First-principles data

hybrid DFT (HSE06) gives PbHI₃ (No. 2) a calculated energy band gap of an isolated layer of 2.84 eV.
r2SCAN+rVV10 with HSE06 band edges gives the Ca₃PN(110)/tetragonal BaTiO₃(100) heterointerface, lattice match 2 a valence-band edge of the film above that of the substrate of 2.81 eV and a conduction-band edge of the film above that of the substrate of 1.14 eV.
hybrid DFT (HSE06) gives CaSc₂MoO₆ (No. 1) a calculated smallest direct gap of 2.03 eV.
r2SCAN+rVV10 predicts that TaN(10-11) (P-6m2) on a CuSbS₂(001) substrate has a d_min (film–substrate) of 2.40 Å and an interface dipole of -1.05 eV.
hybrid DFT (HSE06) predicts that a vacant Sb site (Va_Sb) in GaSb (remark: v_Sb can rearrange into a lower defect; at or just beyond a band edge in HSE06) has a (+3/+1) defect level above the top of the valence band of -0.08 eV and a (+3/+1) defect level below the bottom of the conduction band of 0.84 eV.
r2SCAN+rVV10 predicts that RaBiO₂Br (No. 63) has a volume of 24 Å³ per atom.
r2SCAN with spin–orbit coupling gives LiCrSi₂O₆ pyroxene (No. 15) a magnetocrystalline anisotropy constant of 0.022 MJ/m³ and an anisotropy energy E_ani of 0.014 meV per magnetic atom.
PET-OMat-S (machine-learned potential) gives CuSn₂Te₃ (No. 71) (remark: without LO-TO splitting) a highest Γ-point phonon frequency of 116 cm-1.
DFT (r2SCAN) gives V3W5Cu2 (P4mm) a volume of 14 Å³ per atom.
DFT (r2SCAN) predicts that marcasite-type FeSe2 (Pnnm) (at 300 K) has a median MFP of heat-carrying phonons of 48 nm, a median phonon group velocity (heat-carrying modes) of 3.0 km/s and a median phonon lifetime (heat-carrying modes) of 16 ps.
r2SCAN with HSE06's shift gives amorphous Zr92Hf8 oxide (remark: a learned potential made the glass) a calculated Tauc optical gap of 5.049 eV and a real part of the refractive index at 633 nm of 2.210.
r2SCAN+rVV10 with HSE06 band edges gives Fe on Sb's site in Sb2Se3 (C2/m) (site 4i at 0.3 0 0.86) a (0/−1) defect level above the top of the valence band of 0.50 eV and a (0/−1) defect level below the bottom of the conduction band of 0.33 eV.
DFT (r2SCAN) gives Nb₂Co₃Ir₃ (No. 38) a magnetic moment of 0.0 μ_B/atom.
r2SCAN+rVV10 shifted to the HSE06 gap gives Cr2(NH3)6(NH2)3I3 (P63/mmc) a direct absorption onset at α = 1 μm⁻¹ of 4.91 eV, a calculated onset energy in excess of the band gap E_g of 0.14 eV, a direct absorption onset at α = 10 μm⁻¹ of 5.33 eV, a direct-transition absorption coefficient α(589 nm) of 0.00 per μm and a photovoltaic efficiency limit of a 0.5 μm film from direct optical transitions of 0.0 %.
r2SCANh gives Sm₂MgO₄ (No. 55) a formation energy from the elements of -3.4 eV atom⁻¹.
DFT (r2SCAN) predicts that Rh₂PdAl₃ (No. 123) has a V_zz(Rh) of 2.31 ×10²¹ V/m², a η of the EFG at Rh of 0.00, a V_zz(Pd) of 0.90 ×10²¹ V/m², a η of the EFG at Pd of 0.00, a Pd quadrupolar coupling magnitude of 14.4 MHz and a highest pure quadrupole resonance frequency of palladium of 4.32 MHz.
DFT (r2SCAN) gives CuGa₃ (No. 71) a plasma frequency of 7.31 eV, a Fermi velocity v_F (rms) of 10.5 ×10⁵ m/s, a λ × ρ_0 of 10.1 ×10⁻¹⁶ Ω m², a lowest plasma frequency ω_p of 6.53 eV, a highest plasma frequency ω_p in any direction of 7.97 eV and a best-axis ρλ of 8.92 ×10⁻¹⁶ Ω m².
DFT (r2SCAN) gives Ba2Pt6ZnGe (C2/m) a formation energy from the elements of -0.7 eV atom⁻¹.
hybrid DFT (HSE06) gives Ru migration by the interstitial mechanism in ZrO2 (monoclinic, charge +4, unpaired electrons: 2) (remark: this method missed its lab check) a migration barrier along [1 0 1] of 2.86 eV.
N12-SX gives MgLaPtAu (No. 160) a D(E) averaged from about 0.2 eV below to about 0.2 eV above E_F of 0.331 states/eV per atom and a mean Fermi speed of 7.698 10⁵ m/s.
QSGW with the vertex gives ZnIn₂Te₄ (No. 82) (at the r2SCAN+rVV10 geometry) a calculated smallest direct gap of 2.00 eV. In experiments on it, the smallest direct gap is 1.87 eV (reflectivity).
r2SCAN with HSE06 band edges predicts that Sn at the Sb position (Sn_Sb) in Tb₃Cu₃Sb₄ (No. 220) (at the defect's most favorable μ limit) (remark: further charges may be stable) has a formation energy (charge -1, Fermi level at VBM) of 1.09 eV.
HSE06 with spin–orbit coupling gives SrGaGeH (No. 156) a ratio of a-axis electrical conductivity to relaxation time at 600 K without doping of 0.00085 ×10¹⁸ per Ω m s, a ratio of a-axis electrical conductivity to relaxation time at 900 K without doping of 0.037 ×10¹⁸ per Ω m s, an undoped electrical conductivity over relaxation time along the c axis at 600 K of 0.00020 ×10¹⁸ per Ω m s and an undoped electrical conductivity over relaxation time along the c axis at 900 K of 0.0092 ×10¹⁸ per Ω m s.
hybrid DFT (HSE06) gives Al₂NP (No. 156) (external pressure of 4.5 GPa) a calculated band gap of 0.2 eV.